First-principles data

Within r²SCAN+rVV10, N13Si10 [P-6, hexagonal] is found to have a unit-cell volume (46 atoms) of 465.5 Å³.

Within HSE06, BaBi2 [I41/amd] is found to have a unit-cell volume of 435.4 Å³ and a number of formula units Z of 4.

Hf2Nb7C6 [P1] was studied in PBEsol, where its unit-cell volume (Z = 1) equals 195.5 Å³ and its volume per atom equals 13.03 Å³.

NbPTi [Pnma, orthorhombic] was studied in r2SCAN, where its unit-cell volume (12 atoms) equals 179.8 Å³.

Within r2SCAN, Lu3Ru [Pnma, orthorhombic] is found to have a unit-cell volume (Z = 4) of 387.8 Å³.

Within r2SCAN, SnTiV2 [P42/mmc, tetragonal] is found to have a unit-cell volume of 134.1 Å³ and a number of formula units Z of 2.

ordered In0.25Al0.75As [Cm, monoclinic] was studied in PET-OMat-S+D3(BJ) (machine-learned potential), where its unit-cell volume (16 atoms) equals 385.0 Å³ and its volume per atom equals 24.06 Å³.

Within r2SCAN, Pb5S3SnTe3 [P3m1, trigonal] is found to have a unit-cell volume of 361.8 Å³ and a number of atoms in the cell of 12.

Within GFN1-xTB (tight binding), AgCl2Cu [P3m1, trigonal] is found to have a unit-cell volume of 94.78 Å³, a number of formula units Z of 1 and a volume per atom of 23.69 Å³.

Within r2SCAN, BFeV [Pmma, orthorhombic] is found to have a unit-cell volume of 170.6 Å³ and a number of atoms in the cell of 18.

Ba3Bi6MgSe13 [P21/m, monoclinic] was studied in r²SCAN+rVV10, where its unit-cell volume (Z = 2) equals 1340 Å³.

Within r²SCAN+rVV10, Ge2Ni4Pd3PtSi2 [I4mm, tetragonal] is found to have a unit-cell volume of 310.1 Å³ and a number of formula units Z of 2.

LiSn2 [I41/amd, tetragonal] was studied in r2SCAN, where its unit-cell volume (Z = 8) equals 564.2 Å³.

Within PET-OMAD-S+D3(BJ) (machine-learned potential), AsCoO4 [C2/m, monoclinic] is found to have a unit-cell volume of 125.3 Å³ and a number of formula units Z of 2.

AgCdO4P [Cmcm, orthorhombic] was studied in MACE-MPA-0 (machine-learned potential), where its unit-cell volume (Z = 4) equals 367.0 Å³.

Within r2SCAN, Al6Fe3Nb [P4mm, tetragonal] is found to have a unit-cell volume (20 atoms) of 266.6 Å³ and a volume per atom of 13.33 Å³.

Within rev-vdW-DF2, Ac6GeTe5 [P-3m1] is found to have a unit-cell volume of 439.1 Å³ and a number of atoms in the cell of 12.

Ca4GeSi3N8 [P-4] was studied in r2SCAN, where its unit-cell volume equals 196.5 Å³, its number of atoms in the cell equals 16 and its volume per atom equals 12.28 Å³.

CoPt2Rh6 [C2/m, monoclinic] was studied in MACE-MPA-0 (machine-learned potential), where its unit-cell volume equals 256.0 Å³ and its number of formula units Z equals 2.

GeSr [P212121, orthorhombic] was studied in r2SCAN, where its unit-cell volume (16 atoms) equals 457.6 Å³.

Within r²SCAN+rVV10, Ag3GaI4 [Cmcm, orthorhombic] is found to have a unit-cell volume of 1023 Å³, a number of formula units Z of 4 and a volume per atom of 31.97 Å³.

Ta3AlC2 [P63/mmc] was studied in r2SCAN, where its unit-cell volume equals 158.5 Å³, its number of formula units Z equals 2 and its volume per atom equals 13.21 Å³.

S6SnSr2Zr [P-3m1, trigonal] was studied in MACE-MPA-0 (machine-learned potential), where its unit-cell volume equals 259.8 Å³ and its number of atoms in the cell equals 10.

Within LDA, Li2NbO6Ta [R3, rhombohedral] is found to have a unit-cell volume (hexagonal axes) of 306.3 Å³ and a number of formula units Z of 3.

Within BLYP, AgLaO [P4/nmm, tetragonal] is found to have a unit-cell volume (6 atoms) of 137.5 Å³.

Ni2Te4Br [R-3m] was studied in r²SCAN+rVV10, where its unit-cell volume (hexagonal axes) equals 493.5 Å³ and its number of atoms in the cell equals 21.

Within PET-MAD-S 1.6 (machine-learned potential), In5IrLa [P4/mmm, tetragonal] is found to have a unit-cell volume (7 atoms) of 168.1 Å³.

Mg2O6TiZr [Fm-3m, cubic] was studied in vdW-DF, where its unit-cell volume equals 512.7 Å³ and its number of formula units Z equals 4.

BaFeLa2O6 [R-3, rhombohedral] was studied in r2SCAN, where its unit-cell volume (hexagonal axes, 30 atoms) equals 449.3 Å³.

Within PET-OMat-S (machine-learned potential), CSn [P63mc, hexagonal] is found to have a unit-cell volume of 262.4 Å³ and a number of atoms in the cell of 16.

Within PET-MAD-S 1.6 (machine-learned potential), Au4BiInPd2 [P4/mmm, tetragonal] is found to have a unit-cell volume of 148.2 Å³ and a number of atoms in the cell of 8.

TiV2TaC4 [Pmm2] was studied in PBEsol, where its unit-cell volume (8 atoms) equals 76.98 Å³.